DFT results

formula, symmetry, system, theory, remark, result
SnKO₂, No. 2, -, r2SCAN, -, electronic permittivity by r2SCAN 3.55
BaFe2As2, I4/mmm, -, r2SCAN, -, resistivity times mean free path along worst axis 260 ×10⁻¹⁶ Ω m²
kotoite-type Mg₃B₂O₆, -, at a temperature of 300 K, r2SCAN, -, frequency below which heat is carried (50%) 126 cm-1; frequency below which heat is carried (90%) 259 cm-1
Ni₂MoSi₂, No. 127, -, r2SCAN, -, plasma frequency 2.85 eV; rms Fermi velocity 5.65 ×10⁵ m/s; resistivity times mean free path 34.7 ×10⁻¹⁶ Ω m²; lowest plasma frequency 2.18 eV; highest plasma frequency 3.85 eV; resistivity times mean free path along best axis 19.7 ×10⁻¹⁶ Ω m²
PdB₂O₄, No. 122, "Pd-site Er, 4a (0, 0, 0), allowed μi giving the lowest defect ΔHf", r2SCAN with HSE06 band edges, further charges may be stable, formation energy with Fermi level at valence band top (charge +1) -0.16 eV; formation energy with Fermi level at valence band top (charge 0) 2.03 eV
MnSn₃P₄O₁₆, No. 6, -, r2SCAN+U, -, nearest neighbours (P–O) 1.48 Å; nearest neighbours (Sn–O) 2.01 Å; nearest neighbours (Mn–O) 2.10 Å
Sn₂In₂Sr, No. 139, -, r2SCAN, -, states at the Fermi level per eV per atom of its element (Sr 4d) 0.20; states at the Fermi level per eV per atom of its element (In 5s) 0.051; states at the Fermi level per eV per atom of its element (In 5p) 0.24; states at the Fermi level per eV per atom of its element (Sn 5s) 0.068; states at the Fermi level per eV per atom of its element (Sn 5p) 0.41
Y3Te2, Pnma, -, r2SCAN, -, density 6.04 g/cm³; energy above competing phases -4 meV/atom; cohesive energy 4.63 eV/atom; states at Fermi level 0.38 per eV per atom